Computed values

At the r²SCAN level, Ti8Ga4CN3 in No. 164 shows an electronic DOS at the Fermi energy of 0.41 per eV per atom.
According to r²SCAN, Sc3RhGa2 in No. 123 has an electronic DOS at the Fermi energy of 0.45 per eV per atom.
At the r²SCAN level, pyrite-type silicon diarsenide shows an electronic DOS at the Fermi energy of 0.15 per eV per atom.
At the r²SCAN level, NiPtSn2 in No. 164 shows an electronic DOS at the Fermi energy of 0.41 per eV per atom.
According to r²SCAN, Ni2Ta11Se8 in Pnnm has an electronic DOS at the Fermi energy of 0.66 per eV per atom.
At the r²SCAN level, Y12Co5Bi in No. 71 shows an electronic DOS at the Fermi energy of 0.53 per eV per atom.
At the r²SCAN level, VBeH in No. 63 shows an electronic DOS at the Fermi energy of 0.11 per eV per atom.
At the r²SCAN level, CaMg3Ga in No. 11 shows an electronic DOS at the Fermi energy of 0.43 per eV per atom.
At the r2SCAN+rVV10 level, Ag3IrCl8 in No. 21 shows an electronic DOS at the Fermi energy of 0.32 per eV per atom.
At the r²SCAN level, Sc3Zr3FeSb2 in P-62m shows an electronic DOS at the Fermi energy of 0.66 per eV per atom.
At the r²SCAN level, V3MoRu2 in No. 65 shows an electronic DOS at the Fermi energy of 0.78 per eV per atom.
According to r²SCAN, Zr4CSe5 in No. 12 has an electronic DOS at the Fermi energy of 0.35 per eV per atom.
According to r²SCAN, Ta4Ru5Ge in P4/mmm has an electronic DOS at the Fermi energy of 0.71 per eV per atom.
According to r²SCAN, MgPt2 in No. 62 has an electronic DOS at the Fermi energy of 0.43 per eV per atom.
According to r²SCAN, CoNi5Ir2 in Pbam has an electronic DOS at the Fermi energy of 1.00 per eV per atom.
According to r²SCAN, Ru3P2 in No. 164 has an electronic DOS at the Fermi energy of 0.44 per eV per atom.
At the r²SCAN level, Hf2Rh2Au in No. 127 shows an electronic DOS at the Fermi energy of 0.63 per eV per atom.
According to r²SCAN, NbFe4Ni15 in No. 123 has an electronic DOS at the Fermi energy of 0.57 per eV per atom.
At the r²SCAN level, BaAuAl2Sn in I4mm shows an electronic DOS at the Fermi energy of 0.32 per eV per atom.
According to r²SCAN, Hf2MnCo6 in No. 69 has an electronic DOS at the Fermi energy of 0.63 per eV per atom.
According to r²SCAN, Ba2NiPt6Si in No. 166 has an electronic DOS at the Fermi energy of 0.39 per eV per atom.
According to r²SCAN, Mg4InSn5 in P4/mmm has an electronic DOS at the Fermi energy of 0.44 per eV per atom.
At the r²SCAN level, BaSrRuO4 in No. 107 shows an electronic DOS at the Fermi energy of 0.25 per eV per atom.
According to r²SCAN, MnPd12Cu3 in P4/mmm has an electronic DOS at the Fermi energy of 0.92 per eV per atom.